| Compound | Space group | Case | Theory | Remark | Calculated band-gap energy [eV] | measured |
|---|---|---|---|---|---|---|
| SrTaH7 | P21/m, #11 | at 9 GPa | rSCAN | - | 1.34 | - |
| FeNi2CuN | P4/mmm, #123 | - | DFT (r2SCAN) | - | 0.00 | - |
| Cd4HgSTe4 | R3m, #160 | - | hybrid DFT (HSE06) | - | 0.73 | - |
| NbSnS2Se2 | C2/m, #12 | applied [010]–[001] shear of +4.5% | HSE06+D3(BJ) | - | 0.00 | - |
| rhombohedral tungsten disulfide | - | +2.4% [11-20] uniaxial strain | DSH | - | 1.57 | unstrained WS2 (3R, R3m): optical gap 2.07 eV |
| Ca3SnF2 | Cmcm | +1.6% biaxial strain in the (001) plane | PBE0+SOC | - | 2.09 | - |
| C2N2S3 | Pnma, #62 | keeping the C2N2Se3 lattice | DD-RSH-CAM | - | 5.50 | - |
| HfZrS3Te | Cm, #8 | ε_biax = -0.75% in the (100) plane | HSE06+D3(BJ) | doubtful: the gap is so narrow that the bands may be crossed or inverted | 0.14 | - |